We ran r²SCAN on CaMgZnGa (F-43m) and found that its spectral position of the reflectivity minimum is 390 nm and its reflectance at the local minimum of the reflection spectrum is 49 %. We ran r²SCAN on SrAg2P2 (I4/mmm) and found that its spectral position of the reflectivity minimum is 400 nm and its reflectance at the local minimum of the reflection spectrum is 34 %. We ran r²SCAN on MgTa2Pt9 (P4/mmm) and found that its spectral position of the reflectivity minimum is 720 nm and its reflectance at the local minimum of the reflection spectrum is 55 %. When V2Ru (C2/m) is calculated with r²SCAN, the spectral position of the reflectivity minimum is 580 nm and the reflectance at the local minimum of the reflection spectrum is 59 %.